Calculated properties

We ran r2SCAN on Al11O15N (P1, No. 1) and found that its mean static permittivity is 8.7, its mean polar phonon is 102 meV and its mean phonon is 62 meV.
We ran r2SCAN on ScAlO3 perovskite (Pnma) and found that its mean static permittivity is 17.7, its mean polar phonon is 86 meV and its mean phonon is 55 meV.
We ran r2SCAN on magnesium beryllium selenide (MgBe2Se3) (Cc, No. 9) and found that its mean static permittivity is 7.7, its mean polar phonon is 55 meV and its mean phonon is 34 meV.
We ran r2SCAN on CuBe2GaSe4 (I-42m) and found that its mean static permittivity is 9.2, its mean polar phonon is 46 meV and its mean phonon is 29 meV.